DFT results

Crystal, Symmetry, Case, Method, Remark, Result, measured
Ca2RhNiZn, "Imm2, orthorhombic", external pressure of 9 GPa, DFT (PBEsol), -, softest optical mode frequency at q = 0 (negative if unstable) 116.6 1/cm, -
Nb3Si(100) (P42/n)/WO3(001) (P4/nmm), -, -, r²SCAN+rVV10, -, minimum atom–atom distance between film and substrate 2.05 Å; potential step due to the interface dipole -2.03 eV, -
CsKSnI4, I4mm, -, r²SCAN+rVV10 shifted to the HSE06 gap, -, calculated absorption onset relative to the band gap 0.00 eV; lowest photon energy with direct absorption coefficient α_dir ≥ 10 μm⁻¹ 1.78 eV; 589 nm absorption coefficient due to k-conserving transitions 13 per μm; ideal solar conversion efficiency of a 0.5 micron thick PV cell without phonon-assisted absorption 33.1 %, -
lithium ditungstate, "P-1, triclinic", "O vacancy (VO), 2i Wyckoff site with reduced coordinates (0.08, 0.71, 0.87)", r²SCAN with HSE06 band edges, -, unpaired electron count at charge +2 0.00; unpaired electron count at charge +1 1; unpaired electron count at charge 0 0.00, -
BaSn2O3, "C2, monoclinic", absolute temperature 300 K, DFT (r2SCAN), -, "a-axis lattice thermal conductivity 1.4 W/m·K; LTC along the b-axis 1.1 W/m·K; κ_L,c 1.1 W/m·K", -
PtAuAg2, "P-6m2, hexagonal", -, EAM (force field), -, softest optical mode frequency at q = 0 (negative if unstable) 37.16 1/cm, -
Tl2SrBr4, "C2/m, monoclinic", -, r²SCAN+rVV10, -, ⟨q_Bader⟩(Tl) 0.69 e; ⟨q_Bader⟩(Sr) 1.58 e; ⟨q_Bader⟩(Br) -0.74 e, -
Mg3Ag2P2Te, "P4/mmm, tetragonal", -, DFT (r2SCAN), -, density of states N(E) averaged over approximately E_F ± 0.2 eV 0.404 states/eV per atom, -
Fe3Sn2S2, R-3m, -, DFT (r2SCAN), -, "optical dielectric constant (real part, 633 nm) 2.1; optical dielectric constant (imaginary part, 633 nm) 20", -
SrIr3, "R-3m, rhombohedral", -, DFT (r2SCAN), -, crystal density 14.8 g/cm^3, -
Na2H4Te2O7, "P-1, triclinic", -, DFT (r2SCAN), without LO-TO splitting, highest optical phonon frequency at Γ 3389 1/cm, -
4H-aluminum nitride, -, -, DFT (r2SCAN), -, convex hull distance ΔE_hull 13 meV atom⁻¹; E_coh per atom 5.81 eV per atom; crystal density 3.27 g/cm^3, "AlN (hexagonal, P63mc): cohesive energy = 5.8 eV per atom (atomization energy from thermochemical data at 298 K); AlN (point group 6mm, P63mc): density = 3.26 g/cm³"
Ac2O2Se, "P-3m1, trigonal", -, DFT (r2SCAN), -, EFG tensor eigenvalue V_zz for Ac -3.95 ×10²¹ V/m²; EFG asymmetry (Ac) 0.00; EFG tensor eigenvalue V_zz for O -1.28 ×10²¹ V/m²; EFG asymmetry (O) 0.00; O quadrupolar coupling constant C_Q (absolute value) 0.795 MHz; highest nuclear quadrupole resonance frequency of oxygen 0.239 MHz, -
La3Y13O24, "C2, monoclinic", conduction electrons, r²SCAN + spin-orbit coupling, -, thermopower S with 1e+18 carriers/cm³ at 300 K -434 μV/K; thermopower S with 1e+19 carriers/cm³ at 300 K -242 μV/K; thermopower S with 1e+20 carriers/cm³ at 300 K -86 μV/K; thermopower S with 1e+21 carriers/cm³ at 300 K -6 μV/K, -
Cs2Ag2ZrSe2S2, C2, -, hybrid DFT (HSE06), -, calculated min. direct gap 3.35 eV; calculated E_g^SOC 2.87 eV, -
β-magnesium orthosilicate, -, conduction electrons, HSE06 + spin-orbit coupling, -, maximum PF/τ at 300 K 2.6 ×10¹⁰ W/(m K² s); maximum PF/τ at 600 K 7.3 ×10¹⁰ W/(m K² s); maximum PF/τ at 900 K 13 ×10¹⁰ W/(m K² s), -
MoP4O12, "P-1, triclinic", -, r²SCAN+U shifted to the HSE06 gap, -, "index of refraction at 58° to the b-axis for a wavelength of 589 nm 1.70; refractive index (589 nm, 13° from c) 1.76; refractive index for 589 nm light polarised at an angle of 24° to the a-axis 1.87", -
C12H12BrP, "C2/m, monoclinic", -, r²SCAN+rVV10, -, average Bader volume of C 11.8 Å³; average Bader volume of H 6.9 Å³; average Bader volume of P 7.5 Å³; average Bader volume of Br 41.6 Å³, -
Rb2WSe4, Pnma, -, r²SCAN+rVV10, -, bulk modulus B_0 18 GPa, -
BiCuTe2, "P3m1, trigonal", -, derived from perturbation theory for the dielectric response (r²SCAN), -, greatest of the three principal refractive indices 5.47; average transverse effective charge of bismuth 6.13 e, -
MgAl3SiO6(BO3), Pnma, -, DFT (r2SCAN), -, convex hull distance ΔE_hull 0.0 meV atom⁻¹; E_coh per atom 6.40 eV per atom; crystal density 2.93 g/cm^3, -
CuHgBeGaTe4, "I-4, tetragonal", -, r²SCAN+rVV10, -, crystal density 6.46 g/cm^3; energy relative to the most stable decomposition products 32 meV atom⁻¹; E_coh per atom 3.01 eV per atom, -
Sr2MnSnO6, Fm-3m, -, hybrid DFT (HSE06), -, maximum magnitude of the atomic-sphere moment μ(Mn) 2.60 μ_B, -
Bi3InTa4O16, "P1, triclinic", -, DFT (r2SCAN), -, calculated a_V (lowest direct gap) 1.74 eV; hydrostatic bulk modulus 125 GPa, -